Computed values

## HgGeS (space group No. 156)
GW (G0W0@r2SCAN) results
theoretical minimum direct energy gap: 2.16 eV
Z$_{VBM}$: 0.76
quasiparticle renormalization factor Z at the CBM: 0.79
theoretical E$_g$ (with SOC): 1.27 eV
theoretical minimum vertical band gap in the presence of SOC: 2.09 eV

## LiReO$_4$ (space group No. 136)
HSE06 results
theoretical minimum direct energy gap: 5.94 eV

## SrAu$_2$F$_{12}$ (space group No. 115)
HSE06 results
theoretical minimum direct energy gap: 3.90 eV
theoretical E$_g$ (with SOC): 3.80 eV
theoretical minimum vertical band gap in the presence of SOC: 3.90 eV

## In2TeSe (space group R3m)
r2SCAN+rVV10 results
theoretical minimum direct energy gap: 0.51 eV

## Li$_2$Tl$_2$GeTe$_4$ (space group No. 42)
HSE06 results
theoretical minimum direct energy gap: 1.02 eV
theoretical E$_g$ (with SOC): 0.81 eV

## Na$_3$VOS$_3$ (space group No. 62)
HSE06 results
theoretical minimum direct energy gap: 2.97 eV

## CsPbNpO$_6$ (space group No. 74)
HSE06 results
theoretical minimum direct energy gap: 2.29 eV
theoretical E$_g$ (with SOC): 2.08 eV
theoretical minimum vertical band gap in the presence of SOC: 2.08 eV

## Ca$_2$ZnMnO$_5$ (space group No. 36)
HSE06 results
theoretical minimum direct energy gap: 2.71 eV

## Ca$_2$YbSbO$_6$ (space group No. 7)
r2SCAN results
theoretical minimum direct energy gap: 0.97 eV
theoretical E$_g$ (with SOC): 0.76 eV

## LaUSe4 (space group C2/m)
HSE06 results
theoretical minimum direct energy gap: 1.79 eV

## C$_6$H$_6$N$_2$O$_2$ (space group No. 14)
HSE06 results
theoretical minimum direct energy gap: 2.65 eV
theoretical E$_g$ (with SOC): 2.52 eV

## Ca$_2$H$_2$Te (space group No. 139)
HSE06 results
theoretical minimum direct energy gap: 2.57 eV
theoretical E$_g$ (with SOC): 1.82 eV
theoretical minimum vertical band gap in the presence of SOC: 2.29 eV